According to SCAN+rVV10, ordered VSe1.5Te0.5 in #187 has a net magnetic moment of 0.3 μB/atom.
At the CCSD(T) embedded in RPA+ level, Cr diffusing interstitially in α-quartz SiO2 (charge state 0, unpaired electrons: 4) (remark: r2SCAN's value in the smaller cell, where this and the later corrections are taken, differs from the larger cell's by 0.24 eV; this method missed its lab check) shows a migration barrier (along [0 0 1]) of 1.07 eV.
According to r2SCAN, ZnCo3Fe2 in #65 has a site moments (Fe) of 3.03 μB and a site moments (Zn) of -0.07 μB.
At the PBEsol level, Mo3Nb2HfN6 in #149 shows a phonon-limited resistivity at 300 K of 32 μΩ cm.
At the r2SCAN+rVV10 with HSE06 band edges level, Sb on Sn's site in MgBeSn2As4 in I-4 (site 2b at 0 0 0.5) shows a transition level above valence band (+1/0) of 1.11 eV and a transition level below conduction band (+1/0) of 0.16 eV.
At the r2SCAN+U level, GaCeO3 in #62 shows a volume of 12 Å³/atom.
At the PBEsol level, Bi6Cd4O13 in #38 shows a shear modulus (Hill average) of 21.09 GPa, a Young's modulus (Hill average) of 57.43 GPa, a Poisson's ratio (Hill average) of 0.362, a longitudinal speed of sound in a polycrystal of 3.320 km/s and a transverse speed of sound in a polycrystal of 1.544 km/s.
At the r2SCAN level, Mn3Co4Si in R-3m shows a largest atomic moment of 3.12 μB, a magnetisation of 1.69 T, a size of the spin polarisation at Fermi level of 100 % and a lead of parallel spins over the best other order of 23 meV per magnetic atom.
According to r2SCAN+rVV10, FrAuUTe3 in Cmcm has an electron mass (along c) of 1.4 m_e and an electron mass (along a) of 1.9 m_e.
At the r2SCAN level, amorphous Al2O3 with a PtTi overlayer (remark: a learned potential made the glass) shows a work function of the parted electrode of 3.65 eV and a unrelaxed work of separation of 2.59 J/m².
According to r2SCAN with HSE06 band edges, interstitial Li in orthorhombic-I ZrO2 in Pbca (in the growth that favours it most) (remark: further charges may be stable) has a formation energy with Fermi level in mid gap of -0.16 eV.
According to HSE06, VMgRbI6 in #5 has a calculated band gap of 1.9 eV.